DFT results

Hg3(SO4)S2 in R3m; GLLB-SC; calculated GLLB-SC direct–fundamental gap difference 0.04 eV
Na$_{2}$Ge$_{2}$Se$_{5}$ in No. 63; GLLB-SC; calculated GLLB-SC direct–fundamental gap difference 0.05 eV